| Crystal | Symmetry | Functional | Formation enthalpy [eV atom⁻¹] |
|---|---|---|---|
| Sm5Tl4 | P63/mcm | r2SCAN meta-GGA | -0.5 |